Computed values

Within DFT (r2SCAN), Gd3CdAlS7 (P63) is found to have a largest spin moment within a sphere of 6.98 μB, a mean spin splitting in the top 1 eV of filled states of 0.009 eV, a mean spin splitting in the bottom 1 eV of empty states of 0.006 eV and a best other order less best altermagnet of 0.0 meV per magnetic atom.
Within r²SCAN+U, Ca2HfMoO6 (P21/c) is found to have a largest spin moment within a sphere of 1.10 μB and a best other order less best altermagnet of -8.8 meV per magnetic atom.
Within DFT (r2SCAN), Ba3MgRe2O9 (P-3m1) is found to have a largest spin moment within a sphere of 0.69 μB.
BaCa4Co2N4 (P4/ncc) was studied in DFT (r2SCAN), where its largest spin moment within a sphere equals 1.57 μB and its best other order less best altermagnet equals -0.9 meV per magnetic atom.
Within r²SCAN+U, Cr3Na3GeO8 (R-3m) is found to have a largest spin moment within a sphere of 2.45 μB.
the Nb-Mn-Ga compound NbMnGa (Imma) was studied in DFT (r2SCAN), where its largest spin moment within a sphere equals 3.20 μB and its best other order less best altermagnet equals -41 meV per magnetic atom.
FeMoO4 (P2/c) was studied in r²SCAN+U, where its largest spin moment within a sphere equals 3.42 μB.
rokühnite (FeCl2·2H2O) was studied in r²SCAN+U+rVV10, where its largest spin moment within a sphere equals 3.44 μB.
CaCrGe2O6 (P21/c) was studied in r²SCAN+U, where its largest spin moment within a sphere equals 3.06 μB and its best other order less best altermagnet equals -1.7 meV per magnetic atom.
Within r²SCAN+U, the calcium lanthanum vanadium oxide Ca3LaV4O12 (Pm) is found to have a largest spin moment within a sphere of 0.96 μB, a mean spin splitting in the top 1 eV of filled states of 0.004 eV, a mean spin splitting in the bottom 1 eV of empty states of 0.003 eV and a best other order less best altermagnet of 12 meV per magnetic atom.
Within r²SCAN+U, Cu3EuPb2Sr2O8 (P4/mmm) is found to have a largest spin moment within a sphere of 6.03 μB.
the potassium rhodium uranium selenide K2Rh2USe6 (C2/m) was studied in r²SCAN+rVV10, where its largest spin moment within a sphere equals 1.87 μB.
Within r²SCAN+U, La3Ga2CrO9 (P-3m1) is found to have a largest spin moment within a sphere of 2.34 μB.
Within r²SCAN+U, the strontium nickel titanium oxide SrNi2Ti2O7 (Fmm2) is found to have a largest spin moment within a sphere of 1.65 μB and a best other order less best altermagnet of -65 meV per magnetic atom.
Within r²SCAN+rVV10, LiCmTe2 (R-3m) is found to have a largest spin moment within a sphere of 6.83 μB.
Within r²SCAN+U+rVV10, RbTlFeBr4 (P21) is found to have a largest spin moment within a sphere of 3.52 μB, a mean spin splitting in the top 1 eV of filled states of 0.008 eV, a mean spin splitting in the bottom 1 eV of empty states of 0.004 eV and a best other order less best altermagnet of -0.1 meV per magnetic atom.
silver hexachlororhenate(IV) (R-3) was studied in r²SCAN+rVV10, where its largest spin moment within a sphere equals 1.77 μB.
MgVGe (P4/nmm) was studied in DFT (r2SCAN), where its largest spin moment within a sphere equals 1.11 μB.
Within DFT (r2SCAN), the Zr-Nb-Mn compound ZrNb2Mn9 (R-3m) is found to have a largest spin moment within a sphere of 3.28 μB.
Within r²SCAN+rVV10, elpasolite YbNaCs2Br6 is found to have a largest spin moment within a sphere of 0.81 μB.
Within DFT (r2SCAN), the Fe-Ru-Al compound FeRu4Al5 (P4/mmm) is found to have a largest spin moment within a sphere of 2.50 μB.
the Ti-W-Mn-Fe compound TiWMnFe (F-43m) was studied in DFT (r2SCAN), where its largest spin moment within a sphere equals 1.59 μB.
MgGdB5O10 (P2_1/c) was studied in DFT (r2SCAN), where its largest spin moment within a sphere equals 6.87 μB and its best other order less best altermagnet equals 0.0 meV per magnetic atom.
Within DFT (r2SCAN), Fe2Ba2OSe2F2 (I4/mmm) is found to have a largest spin moment within a sphere of 3.28 μB and a best other order less best altermagnet of -46 meV per magnetic atom.